LiRhF4 (space group P21/c)
functional: r2SCAN, with faces that PET-OMat relaxed and DFT didn't
energy of formation for a particle size of 5 nm, from surface slabs optimised solely by an ML potential: -2.218 eV atom⁻¹